Simulation summary

We ran PBEsol on Heusler Co2FeGa and found that its magnetic moment per formula unit is 4.98 μB.
We ran r2SCAN on Sr3MnV2O8 (Pmc2_1) (remark: the magnetic order is undecided) and found that its total magnetic moment is 4.45 μB/formula unit.
When MnCu4Au3 (Pmma) is calculated with r2SCAN, the total spin moment per formula unit is 0.00 μB.
We ran r2SCAN on Cr3Mn3In2 (P4/mmm) and found that its total spin moment is 0.05 μB per formula unit.
When Cs2NaAsBr6 (Fm-3m) is calculated with r2SCAN+rVV10, the net moment per formula unit is 0.00 μB.
We ran r2SCAN+rVV10 on Rb4Cu2Fe4O9 (P-1) and found that its net magnetic moment is 0.00 μB/formula unit.
We ran PBE on RbPt2S3 (R-3m) and found that its magnetic moment is 0.00 μB/formula unit.
When La4CoPdN4 (Cmmm) is calculated with HSE06 (remark: another spin order may be lower), the magnetic moment is 1.82 μB/formula unit.